DFT results

crystal  space group  functional  result
Ba₂Ce₂O₅  C2/m, #12  r²SCAN+U  hull distance 35 meV per atom; volumetric mass density 6.10 g/cm3
Na3Sr2OsO6  C2/m  r²SCAN  hull distance 32 meV per atom; cohesive energy per atom 4.70 eV/atom; volumetric mass density 5.21 g/cm3; SOC-corrected formation energy -2.041 eV/atom
Na₃VBr₆  C2, #5  r²SCAN+U+rVV10  hull distance 33 meV per atom; volumetric mass density 3.57 g/cm3
CdNi₂F₆  P4₂/mnm, #136  r²SCAN+U  hull distance 31 meV per atom; volumetric mass density 5.11 g/cm3
Ca₃MnN₃  P6₃/m, #176  r²SCAN  hull distance 24 meV per atom; cohesive energy per atom 4.43 eV/atom; volumetric mass density 3.25 g/cm3
Cs2USe2Br2  I4/mmm  r²SCAN+rVV10  hull distance 48 meV per atom; cohesive energy per atom 4.06 eV/atom; volumetric mass density 4.94 g/cm3; SOC-corrected formation energy -1.776 eV/atom
PbU3O8  P-1  r²SCAN+U  hull distance 9 meV per atom; volumetric mass density 10.52 g/cm3
Sn₃As₂S₆  P3̄, #147  r²SCAN+rVV10  hull distance 156 meV per atom; cohesive energy per atom 3.45 eV/atom; volumetric mass density 4.23 g/cm3; SOC-corrected formation energy -0.263 eV/atom
SrMg₂ReN₄  Pmn2₁, #31  r²SCAN  hull distance 59 meV per atom; cohesive energy per atom 4.80 eV/atom; volumetric mass density 5.36 g/cm3; SOC-corrected formation energy -0.800 eV/atom
SrPb₂HgF₈  Pmmm, #47  r²SCAN  hull distance 3 meV per atom; cohesive energy per atom 3.99 eV/atom; volumetric mass density 7.31 g/cm3; SOC-corrected formation energy -2.672 eV/atom
LiLaZnAs₂  P3m1, #156  r²SCAN  hull distance 20 meV per atom; cohesive energy per atom 3.64 eV/atom; volumetric mass density 5.41 g/cm3
Cu₂ZnSnSe₃S  P1, #1  r²SCAN  hull distance 16 meV per atom; cohesive energy per atom 3.38 eV/atom; volumetric mass density 5.42 g/cm3; SOC-corrected formation energy -0.495 eV/atom
AuHfF₆  I4/mmm, #139  r²SCAN  hull distance 157 meV per atom; cohesive energy per atom 4.66 eV/atom; volumetric mass density 5.24 g/cm3; SOC-corrected formation energy -2.780 eV/atom
TlMnGaF₆  P312, #149  r²SCAN+U  hull distance 22 meV per atom; volumetric mass density 4.86 g/cm3; SOC-corrected formation energy -2.706 eV/atom
Ba3HfTi2O9  P-3m1  r²SCAN  hull distance 8 meV per atom; cohesive energy per atom 6.64 eV/atom; volumetric mass density 6.90 g/cm3; SOC-corrected formation energy -3.482 eV/atom
BaTi4O6  Pmm2  r²SCAN+U  hull distance 62 meV per atom; volumetric mass density 5.26 g/cm3
BeInF5  C2/c  r²SCAN  hull distance 12 meV per atom; cohesive energy per atom 4.60 eV/atom; volumetric mass density 3.85 g/cm3
Tl₂CaMgCl₆  C2/m, #12  r²SCAN+rVV10  hull distance 14 meV per atom; cohesive energy per atom 3.67 eV/atom; volumetric mass density 4.32 g/cm3; SOC-corrected formation energy -1.969 eV/atom
RbCr₂PaO₈  C2/m, #12  r²SCAN  hull distance 113 meV per atom; cohesive energy per atom 5.56 eV/atom; volumetric mass density 4.06 g/cm3; SOC-corrected formation energy -2.504 eV/atom
hexagonal perovskite Ba₃CeRu₂O₉  -  r²SCAN  hull distance 0.0 meV per atom; cohesive energy per atom 5.74 eV/atom; volumetric mass density 6.74 g/cm3
CH₃ClN₄O₄  P2₁/c, #14  r²SCAN+rVV10  hull distance 684 meV per atom; cohesive energy per atom 3.64 eV/atom; volumetric mass density 2.14 g/cm3
Pb₂MnSnBr₈  P2/m, #10  r²SCAN+U+rVV10  hull distance 56 meV per atom; volumetric mass density 5.14 g/cm3; SOC-corrected formation energy -0.943 eV/atom
Na₂RuF₆  P4₂/mnm, #136  r²SCAN  hull distance 0.0 meV per atom; cohesive energy per atom 4.05 eV/atom; volumetric mass density 3.49 g/cm3
RbNbCl6  R-3  r²SCAN+rVV10  hull distance 7 meV per atom; cohesive energy per atom 3.75 eV/atom; volumetric mass density 3.03 g/cm3